MgBa2O3 (C2/c) was studied in DD-RSH-CAM with spin-orbit coupling, where its calculated bandgap difference (lowest direct − fundamental, DD-RSH-CAM) equals 0.00 eV.
Li2SrPbV2O8 (Pc) was studied in DD-RSH-CAM with spin-orbit coupling, where its calculated bandgap difference (lowest direct − fundamental, DD-RSH-CAM) equals 0.31 eV.